| compound | space group | theory | result |
|---|---|---|---|
| WMoN2 | Imm2 | r2SCAN meta-GGA | unit-cell volume 161.5 Å³; number of formula units Z 4 |
| ZnN6 | #5 | DFT (PBEsol) | unit-cell volume 392.1 Å³; number of atoms in the cell 28 |
| K2AgBi | #63 | DFT-LDA | unit-cell volume 522.9 Å³; number of formula units Z 4 |
| SrZnGa4 | #191 | AM05 | unit-cell volume (Z = 1) 120.5 Å³ |